DFT results

r²SCAN run on Ti3NbGa2 intermetallic [P4/mmm] finished: interband part of Im ε(ω) at a photon energy of 0.5 eV = 39, interband part of Im ε(ω) at a photon energy of 0.75 eV = 41, interband part of Im ε(ω) at a photon energy of 1 eV = 36, interband part of Im ε(ω) at a photon energy of 1.25 eV = 31, interband part of Im ε(ω) at a photon energy of 1.5 eV = 27, interband part of Im ε(ω) at a photon energy of 2 eV = 27
G0W0 with the Bethe-Salpeter equation (from r2SCAN) run on α-V2O5 finished: lowest G₀W₀-BSE excitation energy at Q = 0 = 2.57 eV, theoretical exciton binding energy included in the optical gap = 1.13 eV